BaCu$_{2}$O$_{2}$ [I4$_{1}$/amd] by r2SCAN+rVV10 -> maximum acousto-optic figure of merit M$_{2}$ for longitudinal waves 13.70 10⁻¹⁵ s³/kg, Brillouin figure (n⁷p²/ρv)_max 442.8 10⁻⁹ m² s/kg, pressure coefficient of the mean refractive index 9.26 10⁻³ per GPa, maximum stress-optic coefficient 12.9 per TPa